Calculated properties

crystal  symmetry  theory  result
hexagonal GePd6Si2  P-6  PBEsol  volume of the unit cell (9 atoms) 127.5 Å³; volume per atom 14.17 Å³
Ba2GaSe4  P21/c  vdW-DF-cx  volume of the unit cell 1665 Å³; number of atoms in the cell 56
tetragonal GeIn2MgSb4  I-42m  r2SCAN+rVV10  volume of the unit cell 525.6 Å³; number of atoms in the cell 16
monoclinic cesium gold fluoride CsAu2F7  C2  r2SCAN  volume of the unit cell (20 atoms) 411.4 Å³
tetragonal AgCuSe4TiZn  I-4  HSE12  volume of the unit cell (Z = 2) 380.8 Å³
fcc cobalt metal  -  r2SCAN  volume of the unit cell (4 atoms) 43.31 Å³
monoclinic cesium rubidium silver sulfide CsRbAg6S4  C2/m  MACE-MPA-0 (machine-learned potential)  volume of the unit cell 758.2 Å³; number of formula units Z 2; volume per atom 31.59 Å³
wolframite-type indium orthoniobate  -  LDA  volume of the unit cell (12 atoms) 142.2 Å³
orthorhombic ytterbium(II) borohydride (Yb(BH4)2)  Fddd  r2SCAN  volume of the unit cell 798.2 Å³; number of atoms in the cell 88
cubic scandium platinum selenide Sc2Pt2Se7  Fd-3m  PBEsol  volume of the unit cell 1904 Å³; number of atoms in the cell 88
rock-salt tantalum(IV) carbide  Fm-3m  PBEsol  volume of the unit cell (8 atoms) 87.53 Å³
Mo2TiTe6  C2/m  r2SCAN+rVV10  volume of the unit cell (18 atoms) 476.6 Å³
cubic nickel ruthenium silicide Ni3RuSi8  Pm-3m  PBE  volume of the unit cell (Z = 1) 165.8 Å³; volume per atom 13.82 Å³
monoclinic gallium indium fluoride GaInF4  C2/c  HSE03+SOC  volume of the unit cell 358.8 Å³; number of atoms in the cell 24
orthorhombic AlInPSb  Pmc21  HISS+SOC  volume of the unit cell 214.0 Å³; number of formula units Z 2
LaCoGa5  P4/mmm  HSE06  volume of the unit cell 129.0 Å³; number of formula units Z 1
Sc7W3O20  P2/c  r2SCAN+U  volume of the unit cell 699.0 Å³; number of formula units Z 2
tetragonal SSn5Te4  I4/mmm  r2SCAN+rVV10  volume of the unit cell 606.4 Å³; number of formula units Z 2
rhombohedral sodium titanium selenide NaTiSe2  R-3m  PBE  volume of the unit cell (hexagonal axes) 260.6 Å³; number of formula units Z 3; volume per atom 21.71 Å³
trigonal Al3Ge2NbO14Sr3  P321  r2SCAN  volume of the unit cell 303.2 Å³; number of atoms in the cell 23; volume per atom 13.18 Å³
trigonal cadmium zinc telluride CdZnTe2  P3m1  bond-order (force field)  volume of the unit cell 245.6 Å³; number of formula units Z 2; volume per atom 30.70 Å³
orthorhombic hafnium monosilicide (HfSi)  Cmcm  WC  volume of the unit cell 156.5 Å³; number of formula units Z 4
cubic Mg-Ni-Cd compound Mg2NiCd  Fm-3m  r2SCAN-L  volume of the unit cell (16 atoms) 270.7 Å³
LiSrSb  P63/mmc  r2SCAN  volume of the unit cell 169.0 Å³; number of atoms in the cell 6